Simulation summary

When LiPuSb (#194) is calculated with GGA-PBE, the largest atomic magnetic moment is 5.40 μ_B, the magnetisation μ0M is 0.99 T, the magnitude of the spin polarization at the Fermi level is 94 % and the lowest energy among non-FM spin configurations, referenced to FM is 121 meV per magnetic atom.